[r²SCAN] K2ZnTe2 [No. 72]: magnetic moment = 0.00 μB per atom
[r²SCAN] Li3Mg2Zr2B2 [No. 187]: magnetic moment = 0.00 μB per atom
[r2SCAN+rVV10] LuBN2 [R-3c]: magnetic moment = 0.00 μB per atom
[r²SCAN] Li5AgO4 [C2/m]: magnetic moment = 0.00 μB per atom
[r2SCAN+rVV10] RaAg2SnTe4 [No. 40]: magnetic moment = 0.00 μB per atom
[r²SCAN] TcOs2 [No. 194]: magnetic moment = 0.00 μB per atom
[r2SCAN+rVV10] cubic perovskite CsCaCl3 [Pm-3m]: magnetic moment = 0.00 μB per atom
[r²SCAN] TaRuGe [No. 62]: magnetic moment = 0.00 μB per atom